Computed values

orthorhombic Ba2TiAs2 (barium titanium arsenide) (space group Ibam, No. 72) by r2SCAN+rVV10 → quadrupole coupling size (Ti) 21.1 MHz, highest NQR line (Ti) 4.46 MHz, field gradient Vzz (As) 6.49 ×10²¹ V/m², field gradient's asymmetry (As) 0.51, quadrupole coupling size (As) 48.8 MHz, highest NQR line (As) 25.5 MHz
Br (space group Cmce) by r2SCAN+rVV10 shifted to the HSE06 gap → theoretical onset above band gap 0.36 eV, onset of direct absorption at 10 per μm 3.04 eV, direct absorption at 589 nm 0.00 per μm, efficiency of an ideal solar cell 0.5 μm thick by direct absorption 5.8 %